First-principles data

LaCdPS (R-3m) | PBEsol | crystallographic density Dx 5.447 g/cm3 | ⟨dNN⟩ 2.714 Å | unit-cell parameter a 4.464 Å | mean distance d_avg of the 4 nearest atoms from the Cd site 2.697 Å
WMoC2 (Pmm2) | r2SCAN | crystallographic density Dx 12.15 g/cm3 | ΔE vs. competing phases 1 meV atom⁻¹ | cohesive energy of the solid 7.37 eV per atom | density of states at the Fermi level 0.17 per eV per atom
Sc6S5 (C2/m) | r2SCAN | crystallographic density Dx 3.48 g/cm3 | ΔE vs. competing phases 4 meV atom⁻¹ | cohesive energy of the solid 5.47 eV per atom | density of states at the Fermi level 0.44 per eV per atom
Fe2CoBe (F-43m) | r2SCAN | crystallographic density Dx 7.15 g/cm3 | ΔE vs. competing phases 177 meV atom⁻¹ | cohesive energy of the solid 4.49 eV per atom | density of states at the Fermi level 0.75 per eV per atom
Mn3FeB4 (Pc) | PBEsol | crystallographic density Dx 6.840 g/cm3 | ⟨dNN⟩ 1.963 Å | unit-cell parameter a 4.122 Å | cell parameter along the b axis 4.122 Å | c lattice constant 7.818 Å | β angle of the conventional unit cell 105.3 °
YMnSi (Pnma) | r2SCAN | crystallographic density Dx 4.96 g/cm3
BiAlSiS4 (Ccce) | r2SCAN | crystallographic density Dx 3.43 g/cm3 | ΔE vs. competing phases 129 meV atom⁻¹ | cohesive energy of the solid 3.91 eV per atom
CdIn2S4 (R3m) | r²SCAN+D3(BJ) | crystallographic density Dx 4.613 g/cm3 | ⟨dNN⟩ 2.511 Å | unit-cell parameter a 4.004 Å | c lattice constant 36.58 Å | mean distance d_avg of the 4 nearest atoms from the Cd site 2.517 Å [observed: CdIn2S4 (cadmoindite, Fd-3m): density 4.85 g/cm³ (given as specific gravity)]
BaLu7Nb8C16 (P-1), spin-restricted | r2SCAN | crystallographic density Dx 9.17 g/cm3 | cohesive energy of the solid 6.88 eV per atom | density of states at the Fermi level 0.177 per eV per atom
Y7Cu16TcO32 (C2) | r²SCAN+U | crystallographic density Dx 6.24 g/cm3 | ΔE vs. competing phases 36 meV atom⁻¹
PrZn3MnN4 (C2/m) | r2SCAN | crystallographic density Dx 6.57 g/cm3 | ΔE vs. competing phases 20 meV atom⁻¹
LaHO (P4/nmm) | r²SCAN+rVV10 | crystallographic density Dx 5.61 g/cm3 | ΔE vs. competing phases 11 meV atom⁻¹ | cohesive energy of the solid 5.57 eV per atom
BaLaGaO4 (P212121) | r2SCAN | crystallographic density Dx 6.33 g/cm3 | ΔE vs. competing phases -19 meV atom⁻¹ | cohesive energy of the solid 5.87 eV per atom
KFeAlH6 (P312) | HSE06 | crystallographic density Dx 2.255 g/cm3 | ⟨dNN⟩ 1.720 Å | unit-cell parameter a 4.316 Å | c lattice constant 5.843 Å | mean distance d_avg of the 6 nearest atoms from the Fe site 1.599 Å
Mg4Ru2CuAg (P4/mmm), (3,3) superlattice | r2SCAN | crystallographic density Dx 6.318 g/cm3 | ⟨dNN⟩ 2.721 Å | unit-cell parameter a 4.246 Å | c lattice constant 20.59 Å | Cu–neighbour distance averaged over the 12 closest atoms 2.801 Å | Ag–neighbour distance averaged over the 12 closest atoms 2.840 Å
Ag2Ga2TeSe3 (C2) | r²SCAN+rVV10 | crystallographic density Dx 5.79 g/cm3 | ΔE vs. competing phases 12 meV atom⁻¹ | cohesive energy of the solid 3.33 eV per atom